First-principles data

IrRuGa₂ [Fm3̄m, no. 225]
functional: HSE06
density of states N(E) averaged over approximately E_F ± 0.2 eV: 0.190 states/eV per atom
G_VRH: 118.7 GPa
Young's modulus (Voigt–Reuss–Hill average): 306.5 GPa
elastic stiffness constant C11: 415.9 GPa
elastic stiffness constant C12: 158.6 GPa
elastic stiffness constant C44: 112.5 GPa

Hg₂Zn₄Se₄TeS [Cm, no. 8]
functional: PBEsol
lowest zone-center optical phonon frequency (negative if imaginary): 16.63 cm⁻¹

Mg₃ScY₄ [P4/mmm, no. 123]
functional: r²SCAN
ħω_p: 2.18 eV
RMS Fermi velocity: 2.12 ×10⁵ m/s
λ × ρ_0: 24.3 ×10⁻¹⁶ Ω m²
min. plasma freq.: 1.31 eV
plasma frequency along the direction where it is highest: 2.51 eV
ρλ product along the best axis: 18.7 ×10⁻¹⁶ Ω m²

RuAl(110) coating on Ta₂O₅(100)
functional: r2SCAN+rVV10 with HSE06 band edges
electron Schottky barrier: 0.99 eV

ZnGaInO₄ [P2/m, no. 10], complex formed by Sn on the In site and Li on the Zn site, ordered alloy phase
functional: HSE06
spin magnetic moment in the +2 charge state: 2 Bohr magnetons
spin magnetic moment in the +1 charge state: 1 Bohr magnetons
spin magnetic moment in the 0 charge state: 0 Bohr magnetons

MgZn4O5 [P3m1]
functional: r2SCAN with spin–orbit coupling
intrinsic carrier conc. (T = 900 K): 8.9e+15 cm⁻³

NiY₃Te [P2₁/m, no. 11]
functional: PBEsol
density of states N(E) averaged over approximately E_F ± 0.4 eV: 0.904 states/eV per atom

AuSr₂Ge₂ [C2/m, no. 12]
functional: r²SCAN
interband ε_2 at 3 eV: 11
interband ε_2 at 5 eV: 5.7

alpha-Al₂O₃, complex formed by N on the O site and Ca on the Al site
functional: PBE0
remark: Ca_Al–N_O(+5) may not be converged; Ca_Al–N_O(+4) can rearrange into a lower defect; Ca_Al–N_O(+4) may not be converged; the host may rearrange around Ca_Al–N_O(+4)
(+5/+4) thermodynamic transition level above the valence band edge: 0.46 eV

CsAsSe3 [P21], neutral Se vacancy
functional: r²SCAN
M_tot(with vacancy) − M_tot(pristine): 0.00 Bohr magnetons

PrTlP₂S₇ [P2₁/c, no. 14]
functional: r2SCAN+rVV10 shifted to the HSE06 gap
static refractive index n(0): 2.39
electronic dielectric constant: 5.73
refractive index at a wavelength of 589 nm: 2.51
birefringence in the long-wavelength limit: 0.058
optical birefringence at 589 nm: 0.072
Abbe number (ν_d): 15

MgCuCl₄ [P2₁/c, no. 14]
functional: r2SCAN+rVV10
shortest Cu–Cl distance: 2.31 Å
shortest Mg–Cl distance: 2.46 Å

S₆As₄O₆(202̄5) slab [R3̄m, no. 166]
functional: r2SCAN+rVV10
γ_surf: 0.15 J m⁻²

L21 AlTiPd₂(111) slab, terminated by Ti over Pd and, on the other side, terminated by Pd over Al
functional: r²SCAN
mean E_surf: 1.84 J m⁻²
mean tensile surface stress τ (in-plane average): 2.2 N/m

Co₄Al₃Si₄ [I4̄3m, no. 217], lattice parameters set to Mg₃Co₄Si₄ values
functional: LDA
density of states N(E) averaged over approximately E_F ± 0.4 eV: 0.427 states/eV per atom

Mg2Al3MoS8 [R-3m]
functional: HSE06
calculated band gap: 2.75 eV

AgBiOS [Pcca]
functional: r²SCAN
mean Bader charge on silver atoms: 0.32 e
mean Bader charge on bismuth atoms: 1.83 e
mean Bader charge on oxygen atoms: -1.24 e
mean Bader charge on sulfur atoms: -0.91 e

Nb₂Sr₅O₁₀ [C2, no. 5]
functional: r2SCAN+rVV10
ΔE_f: -3.19 eV/atom

SnNiAu [P4/nmm, no. 129]
functional: PBEsol
lowest zone-center optical phonon frequency (negative if imaginary): 58.60 cm⁻¹
phonon-limited basal-plane resistivity at 300 K: 15.28 μΩ-cm
c-axis electron-phonon resistivity at 300 K: 15.23 μΩ-cm
electron-phonon coupling parameter: 0.407
electronic MFP λ_e (T = 300 K): 6.640 nm

CaSr₂BaSb₂O [I4mm, no. 107], temp. 300 K
functional: r2SCAN+rVV10
v_median of heat carriers along the axis of smallest κ: 1.7 km/s
median relaxation time of heat-carrying phonons along the lowest-κ direction: 26 ps

Ga₂Ca₅As₆ [Pbam, no. 55], electron transport
functional: r2SCAN with spin–orbit coupling
remark: The undoped crystal's own electrons and holes change the coefficient by 10 μV/K or more up to 10¹⁹ per cm³ at 600 K and up to 10¹⁹ at 900 K, and the second set's often at heavier doping and lower temperature too. Those values hang on the gap, and on giving electrons and holes the same relaxation time. r2SCAN usually makes a gap too narrow. HSE06 gives these bands a gap of 0.69 eV
Seebeck coefficient at 900 K and a carrier concentration of 1e+18 cm⁻³: -58 μV K⁻¹
Seebeck coefficient at 900 K and a carrier concentration of 1e+19 cm⁻³: -145 μV K⁻¹
Seebeck coefficient at 900 K and a carrier concentration of 1e+20 cm⁻³: -188 μV K⁻¹
Seebeck coefficient at 900 K and a carrier concentration of 1e+21 cm⁻³: -41 μV K⁻¹

ZnMoTeO6 [P21212], interstitial O
functional: r2SCAN+rVV10 with HSE06 band edges
(+2/+1) thermodynamic transition level above the valence band edge: 0.84 eV
(+2/+1) thermodynamic transition level below the conduction band edge: 3.29 eV
(+1/0) thermodynamic transition level above the valence band edge: 1.08 eV
(+1/0) thermodynamic transition level below the conduction band edge: 3.05 eV
(0/-2) thermodynamic transition level above the valence band edge: 2.35 eV
(0/-2) thermodynamic transition level below the conduction band edge: 1.78 eV

Al₆ZnLa [P4/mmm, no. 123]
functional: r²SCAN
shortest Al–Al distance: 2.52 Å
shortest Zn–Al distance: 2.62 Å
shortest La–Al distance: 3.42 Å

K2Ag4S3 [C2/m]
functional: r2SCAN with spin–orbit coupling
remark: The undoped crystal's own electrons and holes change the coefficient by 10 μV/K or more up to 10¹⁹ per cm³ at 600 K and up to 10¹⁹ at 900 K, and the second set's often at heavier doping and lower temperature too. Those values hang on the gap, and on giving electrons and holes the same relaxation time. r2SCAN usually makes a gap too narrow. HSE06 gives these bands a gap of 0.88 eV
thermoelectric power of the undoped crystal at 300 K with density-of-states scattering: -491 μV K⁻¹
thermoelectric power of the undoped crystal at 600 K with density-of-states scattering: -257 μV K⁻¹
thermoelectric power of the undoped crystal at 900 K with density-of-states scattering: -165 μV K⁻¹